Calculated properties

Within r2SCAN, quasi-harmonic to first order, K3LuSi2O6(OH)2 (P-1) is found to have a r2SCAN-calculated average linear thermal expansivity at T = 300 K of 14.8 ppm/°C, an average linear thermal expansion coefficient from 300 to 1000 K calculated with r2SCAN of 16.0 ppm/°C, a thermodynamic Gruneisen parameter γth at T = 300 K from the r2SCAN meta-GGA of 1.21 and a (∂P/∂T)_V at 300 K (r2SCAN) of 2.60 MPa/K. BaB2C6 (Fmm2) was studied in r2SCAN, quasi-harmonic to first order, where its r2SCAN-calculated average linear thermal expansivity at T = 300 K equals 2.7 ppm/°C, its average linear thermal expansion coefficient from 300 to 1000 K calculated with r2SCAN equals 4.0 ppm/°C, its thermodynamic Gruneisen parameter γth at T = 300 K from the r2SCAN meta-GGA equals 0.54 and its (∂P/∂T)_V at 300 K (r2SCAN) equals 0.74 MPa/K. Within r2SCAN, quasi-harmonic to first order, ZrLi2N2 (P-3m1) is found to have a r2SCAN-calculated average linear thermal expansivity at T = 300 K of 12.1 ppm/°C, an average linear thermal expansion coefficient from 300 to 1000 K calculated with r2SCAN of 14.7 ppm/°C, a thermodynamic Gruneisen parameter γth at T = 300 K from the r2SCAN meta-GGA of 1.62, a (∂P/∂T)_V at 300 K (r2SCAN) of 4.71 MPa/K, an axial thermal expansivity along a at T = 300 K from r²SCAN of 10.6 ppm/°C and an axial thermal expansivity along b at T = 300 K from r²SCAN of 10.6 ppm/°C. Within r2SCAN, quasi-harmonic to first order, VMg3O4 (R-3m) is found to have a r2SCAN-calculated average linear thermal expansivity at T = 300 K of 9.4 ppm/°C, an average linear thermal expansion coefficient from 300 to 1000 K calculated with r2SCAN of 11.6 ppm/°C, a thermodynamic Gruneisen parameter γth at T = 300 K from the r2SCAN meta-GGA of 1.44 and a (∂P/∂T)_V at 300 K (r2SCAN) of 4.67 MPa/K.